DFT results

## monoclinic Ba₂Mn₂PO₃F₇ in P2₁/c
r2SCAN+U results
stiffness coefficient c11: 115 GPa
stiffness coefficient c12: 40.9 GPa
stiffness coefficient c13: 50.6 GPa
stiffness coefficient c22: 88.7 GPa
stiffness coefficient c23: 37.9 GPa
stiffness coefficient c33: 69.5 GPa

## triclinic MgV₂O₂F₆ in P1
r2SCAN+U results
stiffness coefficient c45: 0.0 GPa
stiffness coefficient c46: -0.6 GPa
stiffness coefficient c56: 2.3 GPa

## tetragonal Cu₂FeSiS₄ in I4̄2m
DFT-r2SCAN results
stiffness coefficient c11: 116 GPa
stiffness coefficient c12: 78.9 GPa
stiffness coefficient c13: 69.6 GPa
stiffness coefficient c33: 114 GPa
stiffness coefficient c44: 47.2 GPa
stiffness coefficient c66: 53.0 GPa

## CaLa2Pt9 in R-3m
DFT-r2SCAN results
stiffness coefficient c11: 248 GPa
stiffness coefficient c12: 133 GPa
stiffness coefficient c13: 118 GPa
stiffness coefficient c33: 262 GPa
stiffness coefficient c44: 42.9 GPa
stiffness coefficient c14: 12.0 GPa